ordered Ge₀.₂Si₀.₈C (Cm)
functional: GGA-PBEsol
formation energy: -0.1 eV per atom

Nb₃VIr₄ (P2/m)
functional: r2SCAN meta-GGA
states at the Fermi level per eV per atom of its element (Nb 4d): 0.83
states at the Fermi level per eV per atom of its element (V 3d): 0.94
states at the Fermi level per eV per atom of its element (Ir 5d): 0.38

W2Ir3Zn (P4/mmm)
functional: r2SCAN meta-GGA
phonon-limited resistivity at 300 K: 9 μΩ cm

Rb₄CdPu₃O₁₂ (Im-3m)
functional: r2SCAN meta-GGA
electron density of states mass: 8.2 m_e
effective density of conduction states at 300 K: 5.9e+20 per cm³
distance to the next conduction band of its spin: 0.00 eV
distance to the conduction bottom of the other spin: 1.12 eV
hole mass: 1.3 m_e
hole density of states mass: 1.2 m_e

OsCl₄ (osmium tetrachloride) (Cmmm)
functional: r²SCAN+rVV10
mean spins with what they induce (Os): 2 μB

amorphous Hf₀.₅₉Zr₀.₄₁OxNy (N/(N+O) = 0.27)
functional: r²SCAN+rVV10
remark: a learned potential made the glass; this method failed its lab check; its conductivities tend to be low
Allen-Feldman thermal conductivity (600 K): 1.01 W/(m K)

MgBeSi₂As₄ (I-4)
functional: r²SCAN+rVV10
hole mass (harmonic mean over directions): 0.271 m_e

Co₃Ni₄Pt (P2/m)
functional: GAM
density of states within about 0.2 eV of the Fermi level: 1.096 states/eV per atom
spin polarisation near the Fermi level: -75.26 %
largest spin moment on one atom: 1.902 μB

Nb₂O₃ (niobium(III) oxide) (R-3), at 600 K
functional: r2SCAN meta-GGA
frequency below which heat is carried (50%): 64 cm-1
frequency below which heat is carried (90%): 142 cm-1

Pd₂S₃ (Pmmn), nanosheet, 2 layers
functional: HSE06+D3
cleavage energy: 0.3 J/m²

CrNiRh6 (P4/mmm)
functional: r2SCAN meta-GGA
states at the Fermi level per eV per atom of its element (Cr 3d): 0.62
states at the Fermi level per eV per atom of its element (Ni 3d): 0.93
states at the Fermi level per eV per atom of its element (Rh 4d): 0.88

Zr3Te (I-4)
functional: r2SCAN meta-GGA
density: 7.25 g/cm³
energy above competing phases: -20 meV/atom
cohesive energy: 5.41 eV/atom
states at Fermi level: 0.70 per eV per atom

TiCoGa₅ (P4/mmm)
functional: r2SCAN meta-GGA
reflectance (450 nm): 50 %
reflectance (550 nm): 49 %
reflectance (633 nm): 49 %
reflectance (650 nm): 50 %

ZrCo2SiC (Cmcm)
functional: HSE06 hybrid DFT
computed band gap: 0.0 eV

K₄(O₂)₆Cl (Im-3)
functional: r2SCAN meta-GGA
mean Bader charge (K): 0.89 e
mean Bader charge (Cl): -0.85 e
mean Bader charge (O): -0.23 e

amorphous Ba₀.₄₅Zn₀.₃₂Si₀.₂₃O₁.₂₃
functional: r²SCAN+rVV10
remark: a learned potential made the glass
mean Born charge (Ba): 2.66 e
mean Born charge (O): -2.02 e
mean Born charge (Si): 2.99 e
mean Born charge (Zn): 1.87 e

AlBN₂ (P3m1), -0.75% biaxial strain in the (0001) plane
functional: GGA-PBEsol
remark: without LO-TO splitting
highest zone-center phonon: 1020 cm⁻¹

La₃IrSn (Pnma)
functional: r2SCAN meta-GGA
mean Bader basin volume (La): 25.7 Å³
mean Bader basin volume (Ir): 33.9 Å³
mean Bader basin volume (Sn): 44.0 Å³

Y₅Cu₄In (P4/mmm)
functional: r2SCAN meta-GGA
interband ε2 (0.5 eV): 61
interband ε2 (0.75 eV): 40
interband ε2 (1 eV): 21
interband ε2 (1.25 eV): 15
interband ε2 (1.5 eV): 12
interband ε2 (2 eV): 11

HgCr₅Se₈ (C2/m)
functional: r2SCAN meta-GGA
sizes of spin moments (with spin-orbit coupling, Cr): 2.90 μB
sizes of spin moments (with spin-orbit coupling, Se): 0.18 μB
net spin moment (with spin-orbit coupling): 14.05 μB per formula unit

CsCr₅S₈ (C2/m)
functional: r²SCAN and HSE06
highest polar longitudinal frequency: 388 cm-1

Cs₆H₃IBr₂ (C2/m)
functional: r²SCAN+rVV10
nearest neighbours (Cs–H): 3.17 Å
nearest neighbours (Cs–Br): 3.58 Å
nearest neighbours (Cs–I): 3.70 Å

Zn4B6O12Se (I-43m)
functional: HSE06 hybrid DFT
magnetic moment: 0.0 μB per atom

ordered Ga₀.₅Al₀.₅BN₂ (P3m1)
functional: r²SCAN+D3(BJ)
formation energy: -0.9 eV per atom